Task: estimate the PBE result for B1 ZnS.
Answer: volume of the unit cell (8 atoms) 133.0 Å³